Computed values

Ac₂CdN₂Br₂ in C2/m, monoclinic by r2SCAN+rVV10 → E_form -1.55 eV atom⁻¹
ordered PbSi₁.₅Ge₁.₅ in Cm, monoclinic by DFT (LDA) → modulus of rigidity (Hill average) 41.36 GPa, Hill-averaged Young's modulus 102.1 GPa, highest zone-center phonon frequency of the computed cell 399.3 cm⁻¹, VRH Poisson's ratio 0.234, longitudinal sound speed in the polycrystalline material 4.402 km s⁻¹, transverse acoustic velocity vT in polycrystalline form 2.593 km s⁻¹
NiAu₂CuSn₂ in Immm, orthorhombic, at a pressure of 16 GPa by PET-OMat-S (machine-learned potential) → volume per atom 16.1 Å^3/atom
hafnon (HfSiO₄), Hf vacancy by PBE0 → metastable (0/-) acceptor level above the valence band 2.36 eV, metastable (-/2-) double acceptor level above the valence band 1.94 eV, metastable (2-/3-) triple acceptor level above the valence band 2.72 eV
PbTiO₃ in C2/c, monoclinic, interstitial Ti by r2SCAN with HSE06 band edges (remark: further charges may be stable) → number of unpaired spins in charge state +4 0.00, number of unpaired spins in charge state +3 1, number of unpaired spins in charge state +2 2
W₂VReS₈ in Pmm2, orthorhombic, As substituting for S (site 4 of 4), substitution level 1/16 by rVV10 → computed max. energy gap near EF 0.490 eV, computed ε(lowest unoccupied) − ε(highest occupied) 0.000 eV
C₅H₅N₃S₃ in C2/c, monoclinic by G0W0@r2SCAN, before the exciton → computed G0W0 band gap without excitonic effects 4.25 eV
Ra₂LuAsO₆ in Fm3̄m, cubic by DFT-HSE06 → computed minimum direct band gap 4.49 eV
RuIrO₄ in Cmmm, orthorhombic by DFT-r2SCAN → volume per atom 10.5 Å^3/atom
Sr₂CuMnO₃S in P4/nmm, tetragonal, dilute Y impurity by DFT-r2SCAN (remark: it replaces Sr; with a chemical potential of -4.26 eV for the replaced atom) → solution energy E_sol (elemental solute reference) -6.08 eV
UAs₂O₆ in C2/m, monoclinic by r2SCAN+rVV10 → CBM effective mass 17.00 m_e
tetragonal NbP(001)/cubic SrTiO₃(110) by r2SCAN+rVV10 → shortest film–substrate distance 1.94 Å
SrCu₃Ti₄O₁₂ in Im3̄, cubic by DFT-r2SCAN → rms atomic displacement of strontium per Cartesian direction at 298 K 0.063 Å, rms atomic displacement of copper per Cartesian direction at 298 K 0.069 Å, rms atomic displacement of titanium per Cartesian direction at 298 K 0.078 Å, rms atomic displacement of oxygen per Cartesian direction at 298 K 0.068 Å
C₁₃H₁₀Cl₂N₂O in P1̄, triclinic by r2SCAN+rVV10 → hole band mass in a direction inclined at 10° to [100] 4.2 m_e, hole effective mass mh* at 16° to the [111] axis 20 m_e, hole effective mass mh* at 10° to the [011̄] axis 34 m_e
LaSbO in C2/m, monoclinic by DFT-r2SCAN (remark: elastically unstable) → theoretical density 6.43 g/cc
ordered LiTa₀.₁₂₅Nb₀.₈₇₅O₃ in R3, rhombohedral by DFT-r2SCAN → net magnetization 0.00 μ_B/atom